First-principles data

* CrFe2 (P-3m1): r2SCAN meta-GGA magnetization 1.38 T, spin polarization at EF 40 %
* AcBaF8K2 (#119): r2SCAN meta-GGA magnetization 0.051 T, spin polarization at EF -100 %